DFT results

Compound & Symmetry & Method & Result \\
\hline
CoHfSrAs$_{2}$ & I$\bar{4}$m2 & r²SCAN+rVV10 & unit cell volume 213.1 Å³; number of atoms in the cell 10 \\
SrAl2S4 & I422 & LDA & unit cell volume (14 atoms) 307.4 Å³ \\
TcMoHf & Cmcm & r²SCAN & unit cell volume 200.4 Å³; number of atoms in the cell 12 \\
CaPt$_2$GaPb & P4/nmm & r²SCAN & unit cell volume (10 atoms) 211.2 Å³ \\
V$_{2}$HgO$_{6}$ & C2/m & r²SCAN+D4 & unit cell volume (Z = 6) 726.3 Å³ \\
InGeCrF$_{6}$ & P3 & LDA & unit cell volume (9 atoms) 135.4 Å³; volume per atom 15.04 Å³ \\
Au2F & P4/nmm & r²SCAN & unit cell volume (6 atoms) 95.10 Å³ \\
Ga$_{2}$RbKTe$_{4}$ & I422 & PBEsol & unit cell volume 512.0 Å³; number of atoms in the cell 16; volume per atom 32.00 Å³ \\
ZnMoB$_{4}$ & Immm & BEEF-vdW & unit cell volume (Z = 2) 107.5 Å³ \\
Ga$_{2}$InMg$_{8}$ & C2/m & r²SCAN & unit cell volume 465.3 Å³; number of formula units Z 2 \\
Ga$_{7}$AgCa$_{2}$ & P$\bar{4}$m2 & r²SCAN & unit cell volume 198.0 Å³; number of formula units Z 1 \\
PbGeSi$_{3}$ & R3m & r²SCAN & unit cell volume (hexagonal axes, 30 atoms) 724.1 Å³ \\